Computed values

triclinic Cr<sub>2</sub>O<sub>8</sub>Sr<sub>3</sub>Y (P1, triclinic); r²SCAN+U; single-crystal elastic constant C45: 1.3 GPa; single-crystal elastic constant C46: 0.9 GPa; single-crystal elastic constant C56: 0.7 GPa
monoclinic MnMo<sub>2</sub>S<sub>2</sub>Se<sub>4</sub> (Cc, monoclinic); r²SCAN+rVV10; single-crystal elastic constant C11: 44.4 GPa; single-crystal elastic constant C12: 13.4 GPa; single-crystal elastic constant C13: 13.8 GPa; single-crystal elastic constant C22: 165 GPa; single-crystal elastic constant C23: 37.0 GPa; single-crystal elastic constant C33: 166 GPa
trigonal CV<sub>2</sub> (P-3m1, trigonal); DFT (r2SCAN); single-crystal elastic constant C11: 467 GPa; single-crystal elastic constant C12: 147 GPa; single-crystal elastic constant C13: 108 GPa; single-crystal elastic constant C33: 471 GPa; single-crystal elastic constant C44: 57.6 GPa; single-crystal elastic constant C14: -42.0 GPa
orthorhombic Ag<sub>4</sub>AlZn<sub>2</sub> (Cmmm, orthorhombic); DFT (r2SCAN); single-crystal elastic constant C11: 110 GPa; single-crystal elastic constant C12: 95.6 GPa; single-crystal elastic constant C13: 78.9 GPa; single-crystal elastic constant C22: 133 GPa; single-crystal elastic constant C23: 72.8 GPa; single-crystal elastic constant C33: 119 GPa
orthorhombic Co<sub>5</sub>Ir<sub>3</sub> (Cmmm, orthorhombic); DFT (r2SCAN); single-crystal elastic constant C11: 322 GPa; single-crystal elastic constant C12: 194 GPa; single-crystal elastic constant C13: 197 GPa; single-crystal elastic constant C22: 342 GPa; single-crystal elastic constant C23: 187 GPa; single-crystal elastic constant C33: 338 GPa
Sc2V3Si4 (P21/c); DFT (r2SCAN); single-crystal elastic constant C11: 267 GPa; single-crystal elastic constant C12: 81.0 GPa; single-crystal elastic constant C13: 58.6 GPa; single-crystal elastic constant C22: 268 GPa; single-crystal elastic constant C23: 57.4 GPa; single-crystal elastic constant C33: 320 GPa
triclinic As<sub>2</sub>Fe<sub>3</sub>O<sub>16</sub> (P1, triclinic); r²SCAN+U; single-crystal elastic constant C11: 76.6 GPa; single-crystal elastic constant C12: 25.1 GPa; single-crystal elastic constant C13: 34.0 GPa; single-crystal elastic constant C22: 59.2 GPa; single-crystal elastic constant C23: 44.1 GPa; single-crystal elastic constant C33: 72.6 GPa
tetragonal Ac<sub>2</sub>O<sub>2</sub>Te (I4/mmm, tetragonal); DFT (r2SCAN); single-crystal elastic constant C11: 142 GPa; single-crystal elastic constant C12: 34.8 GPa; single-crystal elastic constant C13: 37.1 GPa; single-crystal elastic constant C33: 95.1 GPa; single-crystal elastic constant C44: 21.6 GPa; single-crystal elastic constant C66: 46.1 GPa
monoclinic AlLa<sub>2</sub>MnS<sub>6</sub> (P2<sub>1</sub>/c, monoclinic); DFT (r2SCAN); single-crystal elastic constant C46: 1.6 GPa
cubic CrMn<sub>2</sub>Ru (Fm-3m, cubic); DFT (r2SCAN); single-crystal elastic constant C11: 217 GPa; single-crystal elastic constant C12: 108 GPa; single-crystal elastic constant C44: 105 GPa
InSbSe (Pm); r²SCAN+rVV10; single-crystal elastic constant C46: -3.6 GPa
triclinic BiIn<sub>3</sub>Mg (P-1, triclinic); r²SCAN+rVV10; single-crystal elastic constant C24: -2.2 GPa; single-crystal elastic constant C25: 0.4 GPa; single-crystal elastic constant C26: -0.8 GPa; single-crystal elastic constant C34: -0.2 GPa; single-crystal elastic constant C35: -0.7 GPa; single-crystal elastic constant C36: 1.9 GPa
La4Sn2O (P21/m); DFT (r2SCAN); single-crystal elastic constant C11: 88.9 GPa; single-crystal elastic constant C12: 20.1 GPa; single-crystal elastic constant C13: 35.1 GPa; single-crystal elastic constant C22: 78.9 GPa; single-crystal elastic constant C23: 29.4 GPa; single-crystal elastic constant C33: 110 GPa
KMnH₂BP₂O₉ (P2₁/c, monoclinic); r²SCAN+U; single-crystal elastic constant C46: -3.8 GPa
Sr₂PdRhO₆ (C2/m, #12); DFT (r2SCAN); single-crystal elastic constant C46: -10.0 GPa
FeGa2SeS3 (P1); DFT (r2SCAN); single-crystal elastic constant C45: -0.4 GPa; single-crystal elastic constant C46: -0.2 GPa; single-crystal elastic constant C56: 0.6 GPa